Computed values

According to DFT (r2SCAN), GaEuTeO6 (P312) has an average atomic basin volume of europium from Bader analysis of 15.7 Å^3, an average atomic basin volume of gallium from Bader analysis of 6.9 Å^3, an average atomic basin volume of tellurium from Bader analysis of 8.4 Å^3 and an average atomic basin volume of oxygen from Bader analysis of 13.8 Å^3.

According to r²SCAN+U, Na2VO8P2 (P4bm) has an AFM ordering temperature (T_N) of 1.3 K, a mean-field ordering temperature of 2.9 K, an asymptotic Curie temperature of -3.5 K, a bandwidth of spin-wave excitations of 1.5 meV, a highest magnon speed of 0.94 km/s and a lowest magnon velocity of 0.07 km/s.